Crystal & Symmetry & Theory & Result \\
\hline
Al(IO3)3 & P63 & r2SCAN & cell volume 369.7 Å³; number of atoms in the cell 26 \\
Ti4Ta3Hg2B12 & P-3m1, trigonal & LDA & cell volume 208.5 Å³; number of formula units Z 1 \\
C34H32Cl4CuN6O2 & P-1, triclinic & r²SCAN+rVV10 & cell volume (79 atoms) 807.4 Å³ \\
KCO2F (potassium fluoroformate) & I41cd, tetragonal & r2SCAN & cell volume 610.0 Å³; number of atoms in the cell 40 \\
Ti2FeRuCo2Al2 & P-4m2, tetragonal & PBEsol & cell volume (Z = 1) 98.57 Å³ \\
Cs24Pr7LuSb16O48 & P-3m1 & r2SCAN & cell volume 2224 Å³; number of atoms in the cell 96 \\
HfCu3Zn & P21/m & r2SCAN & cell volume 139.5 Å³; number of formula units Z 2 \\
NiFeOF3 & C2/m, monoclinic & r²SCAN+rVV10 & cell volume (Z = 4) 261.6 Å³ \\
Ag2Si & R-3m, rhombohedral & r2SCAN & cell volume (hexagonal axes, 18 atoms) 312.5 Å³; volume per atom 17.36 Å³ \\
NaClF & I4/mmm, tetragonal & SevenNet-0 (machine-learned potential) & cell volume (Z = 4) 223.2 Å³ \\
YbSn(PO4)2 & C2/c & r2SCAN & cell volume (Z = 4) 606.2 Å³ \\
SrInBi & Pnma & r²SCAN+rVV10 & cell volume (12 atoms) 415.7 Å³ \\
CsLi2As & Pmmn, orthorhombic & PBEsol & cell volume (8 atoms) 208.6 Å³ \\
CsGeSbBr6 & P312 & PET-OMAD-S (machine-learned potential) & cell volume (Z = 1) 359.0 Å³ \\
Ba4Li3AgP4 & Imm2 & MACE-MPA-0 (machine-learned potential) & cell volume (24 atoms) 617.3 Å³; volume per atom 25.72 Å³ \\
HfPd4Al3 & R-3m & PET-OMAD-S (machine-learned potential) & cell volume (hexagonal axes, 24 atoms) 362.5 Å³ \\
HfSSe & P21/m, monoclinic & PET-OMat-S+D3(BJ) (machine-learned potential) & cell volume 276.8 Å³; number of formula units Z 4 \\
MgPbS2 & P-4m2, tetragonal & PBEsol & cell volume (Z = 1) 112.5 Å³ \\
CuNbO3 & C2/m, monoclinic & PBEsol & cell volume 551.6 Å³; number of formula units Z 8 \\
RhCo3Ni4Al8 & P4/mmm & PET-OMat-S (machine-learned potential) & cell volume (16 atoms) 193.5 Å³ \\
Cs2ClF2 & I4/mcm, tetragonal & r2SCAN & cell volume (40 atoms) 1225 Å³; volume per atom 30.63 Å³ \\
stishovite (silica) & P42/mnm, tetragonal & revTPSS & cell volume (6 atoms) 47.48 Å³ \\
AlIn3N4 & P-43m, cubic & GFN1-xTB (tight binding) & cell volume 127.9 Å³; number of atoms in the cell 8; volume per atom 15.98 Å³ \\
VPd2 & Immm, orthorhombic & PET-MAD-S 1.6 (machine-learned potential) & cell volume (6 atoms) 84.52 Å³ \\